{"compound": "Sm2Co5Ga2", "space_group": "R-3m, #166", "method": "DFT-PBE", "conventional cell volume (hexagonal axes, 54 atoms) [Å³]": 830.5}